Zr2Fe2Cu (C2/c, #15) by HSE06 → cell volume V 308.0 Å³, number of atoms in the cell 20
Co4HfNbSi4 (Cmmm, #65) by r2SCAN → cell volume V 256.3 Å³, number of formula units Z 2
α-MoB2 (P6/mmm) by PET-OMat-S (machine-learned potential) → cell volume V 26.39 Å³, number of formula units Z 1
RuO4 (C2/c) by PET-MAD-S 1.6+D3(BJ) (machine-learned potential) → cell volume V (20 atoms) 303.4 Å³, volume per atom 15.17 Å³